{"compound": "Sn2S2TeSe", "system": "sheet", "method": "SevenNet-l3i5 (machine-learned potential)", "remark": "doubtful: the cell and its end members may not have kept one structure", "alloy formation energy referenced to the corresponding SnSSe and SnSTe sheets [meV atom⁻¹]": 1.883}